With GGA-PBEsol, we obtain for LaCuGe2 (Cmcm) a temperature coefficient of the phonon-limited resistivity at 300 K of 0.35 % per K. With r²SCAN, we obtain for K4Mn3Br12 (#87) a ΔE_f of -1.4 eV/atom. With GGA-PBEsol, we obtain for rock-salt HfC a bulk modulus K of 256 GPa. When it is measured, the bulk modulus is 242 GPa (B1 NaCl, 298 K). Calculations on wurtzite GaN (+0.8% biaxial strain in the (10-10) plane) with PET-OMAD-S+D3(BJ) (machine-learned potential) yield an E_strain of 1.680 meV per atom and a mean in-plane stress σ_∥ (positive = tensile) of 2.962 GPa. With LAK, we obtain for L12 Ti3Al (#221) a density of states N(E) averaged over approximately E_F ± 0.4 eV of 1.126 states/eV per atom and an enthalpy of mixing ΔH_mix with respect to pure Fm-3m aluminum and Fm-3m titanium of -311.4 meV per atom. With r²SCAN, we obtain for LiBaIn4 (#51) a solar absorptance of a flat surface of 28 %, a −ε′/ε″ (250 nm) of 1.30, an optical reflectivity at a wavelength of 250 nm of 61 %, a daylight transmittance at a film thickness of 10 nm of 16 % and a polarization contrast in reflectance at 250 nm of 6 points. With WC, we obtain for face-centered cubic Ag a density of states N(E) averaged over approximately E_F ± 0.2 eV of 0.259 states/eV per atom, an average v_F of 14.48 10⁵ m/s, a directionally averaged bare plasma frequency of 9.267 eV and an orientationally averaged ρλ figure of merit of 8.453 10⁻¹⁶ Ω m². As measured, it has a plasma energy of 9.12 eV (Drude model). Calculations on BaPdBi (P213) with r²SCAN yield a volume of 32 Å³/atom. With r2SCAN+rVV10, we obtain for CsMgFeS3 (#12) a ΔE_f of -1.1 eV/atom. With r²SCAN, we obtain for ReSi2N4 (#160) (remark: the magnetic order is undecided) a net magnetic moment μ of 0.0 μB/atom. Calculations on LuY2Al (#123) with phonons alone in PBEsol, at 300 K yield an electron MFP at 300 K of 3.2 nm. Calculations on Nb2AlC MAX phase with PW91 yield a density of states N(E) averaged over approximately E_F ± 0.2 eV of 0.399 states/eV per atom.